In experiments on Si (Fd-3m), the zone-centre TO phonon is 519 cm⁻¹ (diamond structure, Raman line, low temperature, Raman scattering) and the zone-centre LO phonon is 520 cm⁻¹ (diamond, degenerate with TO, Raman). Calculations on diamond cubic Si (Fd-3m) with PBE+D3 yield a ν_TO(Γ) of 517 cm⁻¹ and a LO phonon frequency at Γ of 517 cm⁻¹.
Calculations on GaIn4P4As (I-4m2, tetragonal) with GGA-PBEsol yield a frequency of the lowest Γ-point optical mode (negative values denote imaginary frequencies) of 45.79 cm⁻¹.
With r²SCAN, we obtain for α-Dy2S3 a m_e* along b of 0.37 mₑ, an electron m* (∥ c) of 0.48 mₑ and an effective mass of electrons along the crystallographic a axis of 0.57 mₑ.
With r2SCAN+rVV10, we obtain for the (111) surface of BaLu2S4 (Pnma) a surface energy of 1.01 J/m².
With r2SCAN+rVV10 with HSE06 band edges, we obtain for As vacancy in ScAsS3 (Pnma) (in the growth that favours it most) a formation energy (E_F = E_g/2) of 1.18 eV.
With r2SCAN with HSE06 band edges, we obtain for a substitutional Li impurity at the Be site in BeSiAsP (I212121, orthorhombic) (at the allowed chemical potentials that minimize its formation energy) a formation energy E_f of the defect with charge 0 for a Fermi level at the top of the valence band of 1.69 eV and a formation energy E_f of the defect with charge -1 for a Fermi level at the top of the valence band of 1.75 eV.
With r2SCAN+U, we obtain for AgCoScCl6 (P-31c) an E_above_hull of 12 meV atom⁻¹ and a density ρ of 3.39 g/cm3.
Calculations on Fe2HgRbBr8 (P-1, triclinic) with r2SCAN+U+rVV10 yield a splitting between the top valence band and the next same-spin band of 0.00 eV.
With r²SCAN, we obtain for GaCaAsO (P63mc, hexagonal) (shear strain of +2.25% between the [0001] and [1-100] directions) a hole eff. mass (directional harmonic avg.) of 0.235 mₑ, an E(ε) − E(0) of 0.978 meV atom⁻¹ and a stress in shear of 0.737 GPa.
Measurements on Cu3Si (phase not stated) find a formation enthalpy of -13.6 kJ/mol. Calculations on Cu3Si (Pmmn, orthorhombic) with the learned potential PET-MAD, at its own relaxed structure and not DFT's yield a MLIP-relaxed volume of 11.60 Å³ per atom, a MLIP formation energy (MLIP-relaxed structures) of -0.077 eV atom⁻¹ and a MLIP energy above competing phases (MLIP-relaxed structures) of 1 meV atom⁻¹.
Calculations on In2Mg2Ac (I4/mmm, tetragonal) with r²SCAN yield an Ac-6d N(E_F) per eV per Ac atom of 0.68, an Ac-5f N(E_F) per eV per Ac atom of 0.060, an In-5s N(E_F) per eV per In atom of 0.017 and an In-5p N(E_F) per eV per In atom of 0.33.
With r2SCAN+U, we obtain for CoNaCs2O4 (P21/m, monoclinic) an E_above_hull of 45 meV atom⁻¹ and a density ρ of 4.54 g/cm3.
Calculations on RbHP2O6 (C2/c) with r²SCAN yield a hole eff. mass (11° from bc-plane normal) of 3.7 mₑ and a valence-band hole effective mass at an angle of 11° to c of 40 mₑ.
Calculations on Mn2AgCl6 (P-31m, trigonal) with HSE yield a computed band gap in one spin channel of 4.97 eV.
Experiment gives Bi2Tl (P6/mmm) a superconducting temperature of 6.4 K. With anisotropic Eliashberg theory in PBEsol, we obtain for Bi2Tl (P6/mmm, hexagonal) an anisotropic Eliashberg T_c of 4.7 K.
Calculations on Ag5Pt6 (C2/m, monoclinic) with r²SCAN yield an intensity reflection coefficient at 450 nm of 59 %, an intensity reflection coefficient at 550 nm of 64 %, an intensity reflection coefficient at 633 nm of 68 % and an intensity reflection coefficient at 650 nm of 69 %.